Computed values

At the BEEF-vdW level, Ca2Pd2CoNiP4 in C222 shows a magnetic moment of 0.12 Bohr magnetons per atom.
At the DFT-r2SCAN level, B2 Ge1 Mg2 Rh5 in P4/mbm, no. 127 (remark: metallic, and in good metals electrons carry most of the heat) shows a bulk modulus divided by modulus of rigidity of 2.10, a longitudinal speed of sound of 6.28 km s⁻¹, a transverse acoustic velocity of 3.39 km s⁻¹, a mean sound speed of 3.78 km s⁻¹, a Debye characteristic temperature of 483 K and a κL,min of 1.3 W/m-K.
At the r2SCAN+U level, Ba2YWO6 in P42/m shows a calculated band gap including spin-orbit coupling of 0.94 eV.
At the DFT-r2SCAN level, Ge2 Ir1 Zr2 in C2/m, no. 12 shows a distance between the nearest iridium and germanium atoms of 2.46 Å and a distance between the nearest zirconium and germanium atoms of 2.78 Å.
According to DFT-r2SCAN, La2 N4 W1 in Fddd, no. 70 (for T = 600 K) has an a-axis lattice thermal conductivity of a single 100 nm grain of 2.2 W/m-K, a grain-interior phonon thermal conductivity parallel to b at 100 nm grain size of 2.5 W/m-K and a κL along c in a single 100 nm grain of 2.5 W/m-K.
At the r2SCAN+rVV10 level, Ba1 Cs2 I4 in C2/m, no. 12 shows a hole mass 8° off [10−1] of 0.55 m_0, a m*h,b of 1.9 m_0 and a hole mass 13° off [101] of 3.3 m_0.
According to r2SCAN+rVV10, CuPd(110) deposited on O-terminated PdCoO2(0001) (delafossite type) has a W_sep of 2.83 J/m^2, a work of adhesion (limited to the metal's work of cohesion) of 2.83 J/m^2, an equilibrium contact angle of 63 deg and an interface distance d_int of 1.94 Å.
At the DFT-r2SCAN level, B20 RhSn shows a shear modulus G of 63 GPa and a Young's modulus of 166 GPa.
At the r2SCAN+rVV10 level, KU2Se6 in Immm shows a CIELAB lightness of 65, an a* (CIELAB colour) of 1, a CIE b* of 2 and a C* value in CIELAB color space of 2.
According to r2SCAN+U, NiSeO2 in P1 (at 300 K) has a κ_lat (a axis) of 3.4 W/m-K, a phonon thermal conductivity along b of 2.5 W/m-K and a lattice thermal conductivity κl in the c direction of 4.1 W/m-K.
At the AM05 level, B4 In1 N4 P1 in R3m, no. 160 shows a density of states within about 0.2 eV of the Fermi energy of 0.124 states/eV per atom.
At the DFT-r2SCAN level, HfPt6In in P4/mmm shows a formation energy from the elements of -0.83 eV per atom.
At the r2SCAN+rVV10 with HSE06 band edges level, a V_Ge center in Ge1 K2 Se3 in P-1, no. 2 shows a zero-phonon line for electron capture in charge state +1 of 2.00 eV, a structural relaxation energy after a defect of charge +1 captures an electron of 0.71 eV, a free-to-bound emission peak (radiative electron capture, initial q = +1) of 1.28 eV and a luminescence band width at 300 K for capture of an electron by the defect with charge +1 of 0.46 eV.
According to r2SCANh, AgHg8Zn7O16 in P-1 has a mean atomic volume of 13.5 A^3/atom.
At the DFT-r2SCAN level, Fe2 Si3 Zr3 in Cmcm, no. 63 shows an average Bader volume per Zr atom of 14.8 Å^3, an average Bader volume per Fe atom of 13.9 Å^3 and an average Bader volume per Si atom of 18.6 Å^3.
According to r2SCAN with HSE06 band edges, a Si_Be center in ordered BeGe0.5Si0.5As2 in I-4, no. 82 (Wyck. 2a, frac. coords. 0 0 0) (remark: further charges may be stable) has a (2+/+) defect level above the top of the valence band of 1.13 eV, a (2+/+) defect level below the bottom of the conduction band of 0.13 eV, a (+/0) defect level above the top of the valence band of 1.22 eV and a donor ionization energy (+/0) of 0.03 eV.